GaPd2Cu (space group Fm-3m) was studied in r²SCAN+rVV10, where its unit cell volume (Z = 4) equals 216.5 Å³. half-Heusler YNiSb was studied in BEEF-vdW, where its unit cell volume (Z = 4) equals 261.6 Å³. Within LDA, InAs (space group P42/mnm) is found to have a unit cell volume (8 atoms) of 229.8 Å³. CsYbCl3 (space group Pm-3m) was studied in r²SCAN+rVV10, where its unit cell volume (5 atoms) equals 154.1 Å³. Within mBEEF, Hf4Zr2FeAs2 (space group Amm2) is found to have a unit cell volume of 330.1 Å³ and a number of formula units Z of 2. Within r²SCAN, AlB2-type ScB2 is found to have a unit cell volume of 30.30 Å³ and a number of formula units Z of 1. Within r²SCAN+rVV10, CuGa2AsTe2 (space group I-4m2) is found to have a unit cell volume of 304.4 Å³ and a number of formula units Z of 2. Yb2CoRuO6 (space group P-1) was studied in r²SCAN+U, where its unit cell volume (Z = 1) equals 115.2 Å³. Li2Tl2GeTe4 (space group Ibam) was studied in r²SCAN+rVV10, where its unit cell volume (36 atoms) equals 1107 Å³. Within MACE-MPA-0 (machine-learned potential), PbPN3 (space group Amm2) is found to have a unit cell volume of 152.5 Å³, a number of atoms in the cell of 10 and a volume per atom of 15.25 Å³. Within r²SCAN+U+rVV10, TlCrVCl6 (space group P-31c) is found to have a unit cell volume (Z = 2) of 478.8 Å³. In3As2 (space group R-3m) was studied in r²SCAN+D3(BJ), where its unit cell volume (hexagonal axes, Z = 3) equals 357.2 Å³.